DFT results

formula  symmetry  case  method  remark  result  measured
ZnSnSSe  P3m1  freestanding sheet, layer count 1  r2SCAN+rVV10  -  formation energy from the elements -0.5 eV per atom  -
GaMn6Ge  P-6m2  -  r²SCAN  -  modulus of rigidity (G) 64 GPa  -
Zr2CoSi2  C2/m  -3% uniaxial strain along [100]  PET-OMat-S (machine-learned potential)  without LO-TO splitting  maximum zone-center phonon frequency (no LO-TO splitting) 413 1/cm  -
TiRh2Ge  I4/mmm  -  r²SCAN  -  elastic modulus c11 294 GPa; elastic modulus c12 210 GPa; elastic modulus c13 162 GPa; elastic modulus c33 346 GPa; elastic modulus c44 65.4 GPa; elastic modulus c66 171 GPa  -
SnCaCs2F6  Fm-3m  -  r2SCAN shifted to the HSE06 gap  -  static refractive index n(0) 1.63; electronic contribution to the dielectric constant 2.65; 589 nm refractive index 1.65; Abbe number V_d 35; E_onset (direct absorption, α = 1/μm) 5.64 eV; theoretical blueshift of the absorption onset from the bandgap 0.28 eV  -
aminopyrine (C13H17N3O)  P21  -  r2SCAN+rVV10  -  cell volume per atom 9 Å³/atom  -
Cu3AuAl4O8  R-3m  N on O's site  the study of a defect (r2SCAN, against HSE06's band edges)  -  mid-gap defect formation energy in the most favourable chemical-potential limit 3.15 eV  -
TiHf3CN3  P3m1  -  r²SCAN  -  electrical resistivity at 300 K 30 μΩ-cm  -
RuSb  Pnma  under biaxial strain of +2.4% in the (010) plane  r²SCAN  -  longest Sb–neighbour distance in the first coordination sphere 2.745 Å; strain component in the direction normal to (010) -4.240 %  -
Mg2ZnBN3  P63/mmc  -1.5% biaxial strain in the (0001) plane  LDA  -  hole effective mass (harmonic mean over directions) 0.477 m_0  -
BiPd5  C2/m  -  r²SCAN  -  average Bader charge of Pd -0.14 e; average Bader charge of Bi 0.72 e  -
PtRhScLi  F-43m  -  LAK  -  cell volume per atom 16 Å³/atom  -
Pt4Mg  I4/m  -  r²SCAN  -  theoretical bandgap 0.0 eV  -
RuO2 (100)/GaP (110)  -  -  r2SCAN+rVV10  -  closest atomic contact across the interface 1.63 Å; interfacial dipole 0.741 eV  -
Sn2K2O3  I213  mobile holes (h⁺)  r2SCAN with spin–orbit coupling  -  thermopower at 600 K for a doping level of 1e+18 cm⁻³ 415 μV K⁻¹; thermopower at 600 K for a doping level of 1e+19 cm⁻³ 224 μV K⁻¹; thermopower at 600 K for a doping level of 1e+20 cm⁻³ 81 μV K⁻¹  -
VAlF5  Immm  -  r2SCAN+U shifted to the HSE06 gap  -  E_onset (direct absorption, α = 1/μm) 5.53 eV; theoretical blueshift of the absorption onset from the bandgap 1.15 eV; E_onset (direct absorption, α = 10/μm) 9.66 eV; α_direct at λ = 589 nm 0.00 per μm; theoretical maximum power conversion efficiency of a 0.5 μm thick solar cell from direct absorption 0.0 %  -
vanadium metal (V)  Im-3m  uniaxial strain ∥ [111]: +0.75%  AM05  -  theoretical bandgap 0.0 eV  unstrained V (Im-3m): band gap 0 eV (a metal, no gap)
AcHBr2  P63/mmc  -  r2SCAN+rVV10  -  m_h* (ab plane) 4.0 m_0; m*_h,∥c 3.6 m_0  -
BiTl3F6  C2/m  -  r2SCAN shifted to the HSE06 gap with spin–orbit coupling  -  E_onset (direct absorption, α = 1/μm) 4.13 eV; theoretical blueshift of the absorption onset from the bandgap 0.54 eV; E_onset (direct absorption, α = 10/μm) 4.30 eV; α_direct at λ = 589 nm 0.00 per μm; theoretical maximum power conversion efficiency of a 0.5 μm thick solar cell from direct absorption 0.0 %  -
MoV5Ge2  P-4m2  -  r²SCAN  -  formation energy from the elements -0.4 eV per atom  -
Na4P2Se6  Cmce  -  r2SCAN+rVV10  -  conduction-band effective mass 0.45 m_0  -
θ-Al13Fe4  C2/m  XPS Fe 2p signal, reference: LaFePO, in space group 129  r²SCAN  -  binding energy E_B (E_F = 0) 706.80 eV; XPS binding energy shift 0.00 eV; initial-state core-level shift -0.07 eV; core-hole screening contribution to the binding energy shift 0.07 eV  -
MoCaSrBaO6  F-43m  -  r²SCAN  -  average high-frequency dielectric constant ε_∞ 4.37  -
Ga2Ir7Y3  R-3m  -  r²SCAN  -  reflectance (λ = 450 nm) 60 %; reflectance (λ = 550 nm) 62 %; reflectance (λ = 633 nm) 64 %; reflectance (λ = 650 nm) 64 %  -